DFT results

| Formula | Space group | Functional | Remark | Result |
|---|---|---|---|---|
| SiGe | Cm | Tersoff (force field) | - | volume of the conventional unit cell (16 atoms) 340.4 Å³; volume per atom 21.28 Å³ |
| V2CrCu | P4/mmm | r2SCAN | - | unit cell volume 49.28 Å³; number of atoms in the cell 4 |
| Sc2RuNi | P4/mmm | BEEF-vdW | - | unit cell volume (Z = 1) 65.36 Å³ |
| MgSc3Se | Cmcm | SevenNet-l3i5 (machine-learned potential) | doubtful: it relaxed to a cell whose proportions differ from the given one's by over 8% | unit cell volume 457.6 Å³; number of atoms in the cell 20; volume per atom 22.88 Å³ |
| HgIn | R-3m | PBEsol | - | conventional cell volume (hexagonal axes, Z = 3) 147.0 Å³ |
| Ca2Mg3ZnP4 | P-3m1 | r2SCANh | - | conventional cell volume 417.6 Å³; number of formula units Z 2 |
| CeCoAl4 | Cmcm | PBEsol | - | unit-cell volume (24 atoms) 410.7 Å³ |
| Ta2Mo2C3 | R3m | HSE06 | - | cell volume (hexagonal axes, Z = 3) 242.8 Å³ |
| Na2AgTl3S6 | C2/m | HSE06 | - | unit-cell volume (Z = 2) 521.2 Å³; volume per atom 21.72 Å³ |
| Zr2Si | I4/mcm | r2SCAN | - | volume of the conventional unit cell 232.8 Å³; number of formula units Z 4 |
| Hf2GaAs3 | P-4m2 | r2SCAN | - | unit cell volume (6 atoms) 111.0 Å³ |
| BaPtBi | P63/mmc | PBEsol | - | volume of the unit cell 183.4 Å³; number of atoms in the cell 6 |
| RbAmO3 | Pm-3m | r2SCAN | - | volume of the unit cell (Z = 1) 77.95 Å³; volume per atom 15.59 Å³ |
| MgZnSc4O8 | R3m | PET-MAD-S 1.6 (machine-learned potential) | - | volume of the conventional unit cell (hexagonal axes) 494.8 Å³; number of formula units Z 3; volume per atom 11.78 Å³ |
| Mg2Si3 | Pnnm | rMS-RPBEl | - | unit cell volume 194.9 Å³; number of atoms in the cell 10; volume per atom 19.49 Å³ |
| Ca3V2O8 | C2/m | PBE+U | - | volume of the unit cell 355.7 Å³; number of formula units Z 2 |
| C11H19NO5 | P21 | r2SCAN+rVV10 | - | volume of the conventional unit cell 589.0 Å³; number of atoms in the cell 72; volume per atom 8.180 Å³ |
| Al2SiGeTe6 | Cm | r2SCAN+rVV10 | - | volume of the unit cell 591.3 Å³; number of formula units Z 2 |
| Ba7I2Br12 | P-6 | r2SCAN+rVV10 | - | unit cell volume 740.2 Å³; number of formula units Z 1 |
| ErSnO | P4/nmm | MACE-MPA-0 (machine-learned potential) | - | unit cell volume (Z = 2) 122.2 Å³; volume per atom 20.37 Å³ |
| ordered In0.75Ga0.25N | Pmc21 | r2SCAN | - | volume of the conventional unit cell (16 atoms) 230.4 Å³ |
| ScCo2Ag | P4/mmm | SCAN+rVV10 | doubtful: it relaxed to a cell whose proportions differ from the given one's by over 8% | volume of the conventional unit cell (Z = 1) 58.40 Å³ |
| C15H13FO3S | P-1 | r2SCAN+rVV10 | - | unit cell volume 617.1 Å³; number of atoms in the cell 66; volume per atom 9.350 Å³ |
| C8H14Cl2N2O2Pd | P-1 | r2SCAN+rVV10 | - | cell volume (Z = 2) 569.6 Å³ |